DFT results

Ca3Ag2Zn2P4 (space group P-3m1)
functional: HISS
cell volume per atom: 20 Å³/atom

Mg2Pb3S3Se2 (space group Imm2), biaxially strained by +1% in the (001) plane
functional: PET-OMAD-S (machine-learned potential)
energy relative to the unstrained structure: 1.459 meV per atom
average in-plane stress (tensile positive): 0.930 GPa

tetragonal lanthanum oxyfluoride (100)/cubic germanium(110) stack, fit 3
functional: r2SCAN+rVV10 with HSE06 band edges
valence band offset (LaOF relative to Ge): -4.04 eV
conduction band offset (LaOF relative to Ge): 1.68 eV

Cl6PtTl2 (space group Fm-3m), (111) surface, thickness t = 5.6 Å
functional: HSE06 hybrid DFT
surface energy per unit area: 0.0 J/m^2

Mg2PaS6Sc (space group R3)
functional: r2SCAN meta-GGA
shortest Mg–S distance: 2.54 angstrom
shortest Sc–S distance: 2.57 angstrom
shortest Pa–S distance: 2.64 angstrom

N3WY (space group P2_1/m), nitrogen interstitial
functional: r2SCAN with HSE06 band edges
remark: further charges may be stable
zero-phonon line for hole capture in charge state 0: 1.24 eV
relaxation energy for hole capture in charge state 0: 0.97 eV

RhSi3Y2 (space group P6/mmm)
functional: r2SCAN meta-GGA
incompressibility: 111 GPa

cubic lanthanum oxide (110)/cubic sodium oxide (110) stack
functional: r2SCAN+rVV10 with HSE06 band edges
valence band offset (La2O3 relative to Na2O): -0.0859 eV
conduction band offset (La2O3 relative to Na2O): 1.23 eV

MgZnSSe (space group P2/m)
functional: r2SCAN meta-GGA
cell volume per atom: 18 Å³/atom

Cr3Mg2O8 (space group P6_3mc)
functional: HSE06 hybrid DFT
calculated bandgap energy: 2.1 eV

ClErH2O2 (space group P2_1/m)
functional: r2SCAN+rVV10 shifted to the HSE06 gap
remark: 4f levels left out
lowest photon energy with direct absorption coefficient α_dir ≥ 1 μm⁻¹: 7.02 eV
calculated onset energy in excess of the band gap Eg: 0.77 eV
lowest photon energy with direct absorption coefficient α_dir ≥ 10 μm⁻¹: 7.36 eV
direct-transition absorption coefficient α(589 nm): 0.00 per μm
η_max of an ideal 0.5 μm thick solar cell (direct transitions only): 0.0 %

BiMgZr (space group P4/nmm)
functional: r2SCAN meta-GGA
reflectance at a wavelength of 450 nm: 52 %
reflectance at a wavelength of 550 nm: 48 %
reflectance at a wavelength of 633 nm: 48 %
reflectance at a wavelength of 650 nm: 48 %

spinel MgSc2Se4 (space group Fd-3m), T = 600 K
functional: r2SCAN meta-GGA
κL: 3.3 W m-1 K-1
isotopically pure κph: 3.4 W m-1 K-1
lattice thermal conductivity κL for 100 nm grains: 2.2 W m-1 K-1
phonon thermal diffusivity: 2.1 mm²/s
isochoric heat capacity per unit volume: 1.63 MJ/(m³ K)
anharmonic linewidth/frequency (heat-capacity-weighted, %): 3.1

CFO2Rb (space group P2_1/m)
functional: r2SCAN meta-GGA
elongation of the equilibrium crystal shape: 1.221
flatness of the Wulff polyhedron: 1.6
proportion of the equilibrium particle surface occupied by the dominant facet type: 41 %
Wulff-averaged surface energy: 0.10 J/m^2
formation energy of a 5 nm nanoparticle: -1.935 eV atom⁻¹
sphericity of the Wulff shape: 0.82

Mn4Fe2PtNi3 (space group P4mm), (110) surface, 4.0 Å film
functional: DFT (PBEsol)
surface energy per unit area: 2.3 J/m^2

AlGa3SSe3 (space group P3m1), biaxially strained by -0.75% in the (0001) plane
functional: r2SCAN+D3(BJ)
energy relative to the unstrained structure: 1.214 meV per atom
average in-plane stress (tensile positive): -1.003 GPa

La2SnTe (space group R-3m)
functional: r2SCAN+rVV10
n(Sn 5p) per atom summed over filled states: 3.0
occupied Sn 5p band centre relative to EF: -0.88 eV
n(Te 5s) per atom summed over filled states: 1.6
occupied Te 5s band centre relative to EF: -11.45 eV
n(Te 5p) per atom summed over filled states: 4.5
occupied Te 5p band centre relative to EF: -3.19 eV

SrCa5S6 (space group C2/m), S vacancy, site 8j at 0.24 0.33 0.75, in the growth that favours it most
functional: r2SCAN with HSE06 band edges
remark: further charges may be stable
defect formation energy ΔHD,q (q = +2, EF = EV): -4.13 eV
defect formation energy ΔHD,q (q = +1, EF = EV): -2.39 eV
defect formation energy ΔHD,q (q = 0, EF = EV): 0.49 eV

C6H3Cl3 (space group C2/c)
functional: rVV10
remark: doubtful
me*: 1.13 m0

Cd2PdY3 (space group P4/mmm)
functional: PET-OMat-S (machine-learned potential)
G_Hill: 24.98 GPa
Hill-averaged Young's modulus: 66.40 GPa
elastic stiffness coefficient c11: 91.30 GPa
elastic stiffness coefficient c12: 52.06 GPa
elastic stiffness coefficient c13: 53.92 GPa
elastic stiffness coefficient c33: 81.25 GPa

F6InSc (space group R-3), conduction-band electrons
functional: HSE06 + SOC
maximum power factor divided by relaxation time at 300 K: 3.4 ×10¹⁰ W/(m K² s)
maximum power factor divided by relaxation time at 600 K: 13 ×10¹⁰ W/(m K² s)
maximum power factor divided by relaxation time at 900 K: 25 ×10¹⁰ W/(m K² s)

IrMnRhW (space group Pmmm)
functional: r2SCAN meta-GGA
remark: metallic, and in good metals electrons carry most of the heat
bulk/shear modulus ratio: 1.76
P-wave velocity VP: 5.16 km/s
S-wave velocity VS: 2.93 km/s
vm: 3.26 km/s
Debye temp.: 403 K
glass limit of κ_lat: 1.1 W m-1 K-1

Ta3WIr4 (space group Pmmm)
functional: r2SCAN meta-GGA
elastic constant C11: 541 GPa
elastic constant C12: 213 GPa
elastic constant C13: 204 GPa
elastic constant C22: 417 GPa
elastic constant C23: 279 GPa
elastic constant C33: 421 GPa

BaO12P4Tl2 (space group I-4)
functional: r2SCAN meta-GGA
average QTAIM charge of Tl: 0.86 e
average QTAIM charge of Ba: 1.71 e
average QTAIM charge of P: 3.85 e
average QTAIM charge of O: -1.57 e